| Crystal | Symmetry | Theory | Result |
|---|---|---|---|
| Rh-Ir compound Rh3Ir4 | I4/mmm | r2SCAN meta-GGA | Bader volume averaged over Rh sites 13.5 Å3; Bader volume averaged over Ir sites 14.4 Å3 |
| Sc-Ni-Cu compound Sc3Ni7Cu2 | R-3m | r2SCAN meta-GGA | Bader volume averaged over Sc sites 10.8 Å3; Bader volume averaged over Ni sites 14.1 Å3; Bader volume averaged over Cu sites 13.2 Å3 |
| Ag-Au compound AgAu7 | Fm-3m | r2SCAN meta-GGA | Bader volume averaged over Ag sites 15.2 Å3; Bader volume averaged over Au sites 17.8 Å3 |
| rubidium thallium mercury bromide Rb2Tl2HgBr6 | C2/m | r2SCAN+rVV10 | Bader volume averaged over Rb sites 28.6 Å3; Bader volume averaged over Tl sites 33.5 Å3; Bader volume averaged over Hg sites 21.6 Å3; Bader volume averaged over Br sites 39.8 Å3 |
| Ba-Pt-Zn compound BaPt2Zn2 | I4/mmm | r2SCAN meta-GGA | Bader volume averaged over Ba sites 24.1 Å3; Bader volume averaged over Pt sites 25.8 Å3; Bader volume averaged over Zn sites 14.4 Å3 |
| RuBr4 | P2/m | r2SCAN+rVV10 | Bader volume averaged over Ru sites 14.2 Å3; Bader volume averaged over Br sites 30.4 Å3 |
| calcium iron oxide CaFe5O7 | Cmcm | r2SCAN+U | Bader volume averaged over Ca sites 11.0 Å3; Bader volume averaged over Fe sites 8.7 Å3; Bader volume averaged over O sites 12.1 Å3 |
| Co-Sn compound CoSn8 | P-62m | r2SCAN meta-GGA | Bader volume averaged over Co sites 14.8 Å3; Bader volume averaged over Sn sites 26.5 Å3 |
| KPBr4 | P2_1/c | r2SCAN+rVV10 | Bader volume averaged over K sites 22.3 Å3; Bader volume averaged over P sites 17.7 Å3; Bader volume averaged over Br sites 38.1 Å3 |
| strontium lanthanum arsenide SrLa2As2 | P4/mbm | r2SCAN+rVV10 | Bader volume averaged over Sr sites 24.6 Å3; Bader volume averaged over La sites 26.2 Å3; Bader volume averaged over As sites 33.8 Å3 |
| C9H12ClN3O3Zn | P-1 | r2SCAN+rVV10 | Bader volume averaged over N sites 14.0 Å3; Bader volume averaged over H sites 5.2 Å3; Bader volume averaged over Zn sites 10.6 Å3; Bader volume averaged over C sites 9.5 Å3; Bader volume averaged over O sites 15.0 Å3; Bader volume averaged over Cl sites 32.3 Å3 |
| Pb2GeSbS5 | Cmc2_1 | r2SCAN+rVV10 | Bader volume averaged over Pb sites 23.8 Å3; Bader volume averaged over Ge sites 14.7 Å3; Bader volume averaged over Sb sites 22.0 Å3; Bader volume averaged over S sites 26.3 Å3 |